Task: estimate the r2SCAN meta-GGA result for TiNbGaAl (No. 47) (biaxial ε∥ = +2%, (100) plane).
Answer: longest Al–neighbour distance in the first coordination sphere 2.918 angstrom and out-of-plane strain normal to (100) -2.995 %

Task: estimate the r2SCAN meta-GGA result for a Sc3Si5/Si (111) Schottky junction, with In segregation.
Answer: interfacial energy per unit area (γ_int) 0.74 J/m2

Task: estimate the r2SCAN+D3(BJ) result for magnesium pyrovanadate (No. 12).
Answer: lowest zone-center optical phonon frequency (negative if imaginary) 78.64 cm^-1, relative permittivity εr (electronic contribution, averaged over directions) 4.083 and mean long-wavelength refractive index 2.021

Task: estimate the HSE06 hybrid DFT result for VGeO4 (No. 82).
Answer: atomic volume 18.4 Å³ per atom